Calculated properties

WSi2(110)/1L-phosphorene | r2SCAN+rVV10 | energy per unit area to separate the interface into unrelaxed slabs: 1.86 J m⁻² | equilibrium interlayer distance deq: 2.47 Å | work function Φ of the contact: 4.27 eV | vacuum level change (sheet-covered minus bare surface): 0.275 eV
ZrSiTe/1L-GeSe | r2SCAN+rVV10 | energy per unit area to separate the interface into unrelaxed slabs: 0.329 J m⁻² | equilibrium interlayer distance deq: 3.42 Å | work function Φ of the contact: 4.92 eV | vacuum level change (sheet-covered minus bare surface): -0.0574 eV
Ir(111)/1L-SnO | r2SCAN+rVV10 | energy per unit area to separate the interface into unrelaxed slabs: 2.140 J m⁻² | equilibrium interlayer distance deq: 2.337 Å | work function Φ of the contact: 5.642 eV | vacuum level change (sheet-covered minus bare surface): -1.704 eV
monolayer Sb2Te3 on Bi(0001) | r2SCAN+rVV10 | energy per unit area to separate the interface into unrelaxed slabs: 0.316 J m⁻² | equilibrium interlayer distance deq: 3.212 Å | work function Φ of the contact: 3.965 eV | vacuum level change (sheet-covered minus bare surface): 0.247 eV
In(001)/1L-WSi2N4 | r2SCAN+rVV10 | energy per unit area to separate the interface into unrelaxed slabs: 0.293 J m⁻² | equilibrium interlayer distance deq: 3.559 Å | work function Φ of the contact: 4.052 eV | vacuum level change (sheet-covered minus bare surface): -0.308 eV
In(101)/1L-Bi2Te3 | r2SCAN+rVV10 | energy per unit area to separate the interface into unrelaxed slabs: 0.455 J m⁻² | equilibrium interlayer distance deq: 3.098 Å | work function Φ of the contact: 3.937 eV | vacuum level change (sheet-covered minus bare surface): 0.333 eV
monolayer GaS on PdBi2 | r2SCAN+rVV10 | energy per unit area to separate the interface into unrelaxed slabs: 0.263 J m⁻² | equilibrium interlayer distance deq: 3.60 Å | work function Φ of the contact: 3.84 eV | vacuum level change (sheet-covered minus bare surface): 0.0701 eV
Co(0001)/1L-WSi2N4 | r2SCAN+rVV10 | energy per unit area to separate the interface into unrelaxed slabs: 0.467 J m⁻² | equilibrium interlayer distance deq: 3.11 Å | work function Φ of the contact: 5.01 eV | vacuum level change (sheet-covered minus bare surface): -1.15 eV
monolayer TiS3 on TiTe2 | r2SCAN+rVV10 | energy per unit area to separate the interface into unrelaxed slabs: 0.286 J m⁻² | equilibrium interlayer distance deq: 3.506 Å | work function Φ of the contact: 5.010 eV | vacuum level change (sheet-covered minus bare surface): 0.105 eV
Pb(111)/1L-Bi2Te3 | r2SCAN+rVV10 | energy per unit area to separate the interface into unrelaxed slabs: 0.421 J m⁻² | equilibrium interlayer distance deq: 3.273 Å | work function Φ of the contact: 3.835 eV | vacuum level change (sheet-covered minus bare surface): 0.419 eV
Cu(100)/1L-MoTe2 | r2SCAN+rVV10 | energy per unit area to separate the interface into unrelaxed slabs: 1.00 J m⁻² | equilibrium interlayer distance deq: 2.51 Å | work function Φ of the contact: 4.66 eV
Pd(111)/1L-ZrSe2 | r2SCAN+rVV10 | energy per unit area to separate the interface into unrelaxed slabs: 1.323 J m⁻² | equilibrium interlayer distance deq: 2.25 Å | work function Φ of the contact: 5.298 eV | vacuum level change (sheet-covered minus bare surface): -0.086 eV